Computed values

Gd$_2$BaTe$_4$ (Pnma) by r2SCAN+rVV10 -> vibrational entropy S$_{vib}$ at T = 50 K 63.0 J/(mol K), vibrational entropy S$_{vib}$ at T = 100 K 151.2 J/(mol K), vibrational entropy S$_{vib}$ at T = 200 K 262.5 J/(mol K), vibrational entropy S$_{vib}$ at T = 298 K 329.7 J/(mol K), vibrational entropy S$_{vib}$ at T = 600 K 450.8 J/(mol K), vibrational entropy S$_{vib}$ at T = 1000 K 539.7 J/(mol K)
TiZr$_3$Sr$_4$O$_{12}$ (P$\bar{1}$) by DFT-r2SCAN -> heat capacity at constant volume (50 K) 80 J/(mol K), heat capacity at constant volume (100 K) 196 J/(mol K), heat capacity at constant volume (200 K) 340 J/(mol K), heat capacity at constant volume (298 K) 408 J/(mol K), heat capacity at constant volume (600 K) 472 J/(mol K), heat capacity at constant volume (1000 K) 488 J/(mol K)